## V3CrAl2C2 (space group P3m1)
DFT-PBEsol results
volume of the unit cell (Z = 1): 92.27 Å³
volume per atom: 11.53 Å³